{"formula": "tetragonal O3SnSr", "xc": "r²SCAN", "bulk modulus [GPa]": 161}
{"formula": "PbSn3Te4", "sg": "Pm-3m", "xc": "r2SCAN+rVV10", "bulk modulus [GPa]": 46}
{"formula": "lacunar spinel GaSe8Ta4", "xc": "r²SCAN", "bulk modulus [GPa]": 81}